Computed values

DFT (r2SCAN) gives HfMo2Mn9 (space group Cm, no. 8) a shear modulus G of 84.3 GPa, a Young's modulus (Y) of 193 GPa, a Poisson ratio (ν) of 0.14, a mass density of 8.56 g/cm³, a K of 88.9 GPa and a Ranganathan–Ostoja-Starzewski anisotropy index of 0.07. r²SCAN+U predicts that BaCo2(PO4)2 (space group R-3, no. 148) has a shear modulus G of 47.9 GPa, a Young's modulus (Y) of 120 GPa, a Poisson ratio (ν) of 0.25, a mass density of 4.66 g/cm³, a K of 67.9 GPa and a Ranganathan–Ostoja-Starzewski anisotropy index of 0.96. DFT (r2SCAN) predicts that Hf2GeAs3 (space group P-4m2, no. 115) has a shear modulus G of 56 GPa and a Young's modulus (Y) of 144 GPa. DFT (r2SCAN) predicts that Li3WN3 (space group R3m, no. 160) has a shear modulus G of 72 GPa and a Young's modulus (Y) of 181 GPa. DFT (r2SCAN) gives HfNbAu (space group P4/nmm, no. 129) a shear modulus G of 56.6 GPa, a Young's modulus (Y) of 152 GPa, a Poisson ratio (ν) of 0.34, a mass density of 13.7 g/cm³, a K of 158 GPa and a Ranganathan–Ostoja-Starzewski anisotropy index of 0.13. DFT (r2SCAN) predicts that Sc4ZrN5 (space group Immm) has a shear modulus G of 174 GPa, a Young's modulus (Y) of 414 GPa, a Poisson ratio (ν) of 0.19, a mass density of 4.93 g/cm³, a K of 224 GPa and a Ranganathan–Ostoja-Starzewski anisotropy index of 0.00. r²SCAN+rVV10 gives CdAs2 (space group I4122) a shear modulus G of 22 GPa and a Young's modulus (Y) of 57 GPa. DFT (r2SCAN) predicts that SrPtZn2Sn (space group Imm2, no. 44) has a shear modulus G of 23.8 GPa, a Young's modulus (Y) of 63.8 GPa, a Poisson ratio (ν) of 0.34, a mass density of 8.09 g/cm³, a K of 64.4 GPa and a Ranganathan–Ostoja-Starzewski anisotropy index of 0.96. DFT (r2SCAN) predicts that A15 Mo3Ge (space group Pm-3n, no. 223) has a shear modulus G of 128 GPa and a Young's modulus (Y) of 329 GPa. DFT (r2SCAN) gives Sc4Ni3Au (space group R-3m, no. 166) a shear modulus G of 41.1 GPa, a Young's modulus (Y) of 110 GPa, a Poisson ratio (ν) of 0.34, a mass density of 6.91 g/cm³, a K of 114 GPa and a Ranganathan–Ostoja-Starzewski anisotropy index of 0.02. r²SCAN+rVV10 predicts that CuGaSnSe4 (space group I-4, no. 82) has a shear modulus G of 24.2 GPa, a Young's modulus (Y) of 61.1 GPa, a Poisson ratio (ν) of 0.26, a mass density of 5.49 g/cm³, a K of 42.6 GPa and a Ranganathan–Ostoja-Starzewski anisotropy index of 0.83. In experiments on CuGaSnSe4 (tetragonal), the density is 5.42 g/cm³ (calculated from X-ray cell). DFT (r2SCAN) predicts that Ti4Mo2Mn7 (space group R-3m, no. 166) has a shear modulus G of 87 GPa and a Young's modulus (Y) of 204 GPa.